[r²SCAN] InGa6P7 in R3m, at 4 GPa: lowest zone-centre optic mode frequency (negative when imaginary) = 41.04 cm-1, average high-frequency dielectric constant = 9.250, long-wavelength index of refraction (isotropic average) = 3.041
[r2SCAN with HSE06 band edges] gamma-BiB3O6 in P21/c, bismuth-site vacancy (V_Bi), in the growth that favours it most: E_form (E_F at midgap) = 1.78 eV
[r2SCAN+rVV10] Ba2GeTe2S2 in P21/m: Ba a-axis RMS displacement at 298 K = 0.129 Å, RMS atomic displacement (Ba, b axis, 298 K) = 0.120 Å, u_rms of Ba along c at 298 K = 0.107 Å, Ge a-axis RMS displacement at 298 K = 0.106 Å, RMS atomic displacement (Ge, b axis, 298 K) = 0.106 Å, u_rms of Ge along c at 298 K = 0.107 Å
[r²SCAN] Y2Ni2Zn in C2/c: average Bader volume of Y = 16.3 Å^3, average Bader volume of Ni = 19.7 Å^3, average Bader volume of Zn = 19.9 Å^3
[HSE] C17H13BrO2Se in P-1: computed min. direct gap = 3.68 eV, computed E_g^SOC = 3.36 eV
[r2SCAN+rVV10] MgZnSe2 in R3m: B/G = 2.68, longitudinal wave speed c_L = 4.52 km s⁻¹, S-wave velocity V_S = 2.26 km s⁻¹, average sound velocity = 2.53 km s⁻¹, Θ_D = 261 K, minimum lattice thermal conductivity κ_min = 0.60 W/m·K
[r²SCAN] Hf6C5O(131) surface in C2/m, terminated by Hf6C5O over Hf6C5O: direction-averaged surface stress (tensile positive) = 2.9 N/m
[HISS+SOC] MgP2O6 in C2/m: atomic volume = 11 Å3/atom
[r²SCAN] AgFe2S3 in P21/c: energy above the convex hull = 0.0 meV atom⁻¹, E_coh = 4.01 eV per atom, density ρ = 4.23 g/cm^3; vs lab value: AgFe2S3 (argentopyrite, Pmmn): density 4.25 g/cm³ (directly measured)
[r2SCAN+U] FeAs3O9 in Cc: m_e* = 32.00 mₑ
[r2SCAN+rVV10] CsTbS2 in R-3m, at 600 K: phonon frequency below which 50% of the heat is carried = 48 cm-1, phonon frequency below which 90% of the heat is carried = 109 cm-1
[r2SCAN+rVV10] RbPrSe2 in R-3m (remark: 4f levels left out): energy above the convex hull = 0.0 meV atom⁻¹, density ρ = 4.87 g/cm^3